{"formula": "Fr3TlO2", "sg": "P21/m", "xc": "r²SCAN+rVV10", "volume of the unit cell [Å³]": 397.7, "number of atoms in the cell": 12}
{"formula": "C10H12N2O8S2", "sg": "P-1", "xc": "rVV10", "volume of the unit cell (Z = 1) [Å³]": 349.7}
{"formula": "In3Al4P2As5", "sg": "Cm", "xc": "r²SCAN+D3(BJ)-ATM", "volume of the unit cell (28 atoms) [Å³]": 674.6}
{"formula": "Sc3PtZn2", "sg": "P-3m1", "xc": "DFT (r2SCAN)", "volume of the unit cell [Å³]": 108.4, "number of formula units Z": 1, "volume per atom [Å³]": 18.07}
{"formula": "TiWCo2Si4", "sg": "P2/m", "xc": "DFT (r2SCAN)", "volume of the unit cell [Å³]": 103.7, "number of formula units Z": 1}
{"formula": "LiBeB2N3", "sg": "Cm", "xc": "DFT (r2SCAN)", "volume of the unit cell (Z = 2) [Å³]": 133.1, "volume per atom [Å³]": 9.510}
{"formula": "Li25Lu6Ir5", "sg": "P4/mmm", "xc": "DFT (r2SCAN)", "volume of the unit cell (Z = 2) [Å³]": 1429}
{"formula": "Hf3N4", "sg": "Fd-3m", "xc": "r²SCAN+D3(BJ)", "volume of the unit cell (56 atoms) [Å³]": 733.9, "volume per atom [Å³]": 13.11}
{"formula": "Na4CdAs2", "sg": "R-3m", "xc": "DFT (PBEsol)", "volume of the unit cell (hexagonal axes, Z = 3) [Å³]": 588.5}
{"formula": "BaNi6Sb2", "sg": "Cmcm", "xc": "DFT (r2SCAN)", "volume of the unit cell (Z = 4) [Å³]": 617.4}
{"formula": "Nb9Ni4Ge", "sg": "I4/mcm", "xc": "DFT (r2SCAN)", "volume of the unit cell [Å³]": 869.7, "number of formula units Z": 4}
{"formula": "Ag2HgSiTe4", "sg": "I-42m", "xc": "DFT (PBEsol)", "volume of the unit cell [Å³]": 489.2, "number of atoms in the cell": 16}
{"formula": "nitratine (NaNO3)", "sg": "R-3c", "xc": "RPBE", "volume of the unit cell (hexagonal axes) [Å³]": 431.5, "number of atoms in the cell": 30, "volume per atom [Å³]": 14.38}
{"formula": "LuCuS2", "sg": "Pnma", "xc": "r²SCAN+rVV10", "volume of the unit cell [Å³]": 310.6, "number of atoms in the cell": 16}
{"formula": "Cs2Sn2O3", "sg": "R-3m", "xc": "GAM", "volume of the unit cell (hexagonal axes) [Å³]": 606.5, "number of formula units Z": 3}
{"formula": "Sc3PtAu2", "sg": "P4/mmm", "xc": "DFT (r2SCAN)", "volume of the unit cell (6 atoms) [Å³]": 112.9}